Cu$_{3}$Ni$_{2}$Sr (space group Cmcm, orthorhombic)
functional: DFT-r2SCAN
size of the Ni NMR quadrupolar coupling C$_{Q}$: 1.96 MHz
highest zero-field quadrupole resonance frequency of the Ni nuclei: 1.03 MHz